monoclinic germanium oxide (001) (space group C2/m, no. 12), slab thickness = 10.5 Å by DFT-r2SCAN -> conduction band minimum below the vacuum level 5.4 eV
orthorhombic RuFeO3 (space group Amm2, no. 38) by mBEEF (remark: not the ground state) -> near-Fermi-level density of states (DOS, window half-width ≈ 0.2 eV) 0.333 states/eV per atom, spin polarization near the Fermi level -77.12 %, largest single-site spin moment (m_max) 3.999 Bohr magnetons